First-principles data

- Ti2CS (space group P63/mmc): r2SCAN meta-GGA unit cell volume (Z = 2) 99.66 Å³, volume per atom 12.46 Å³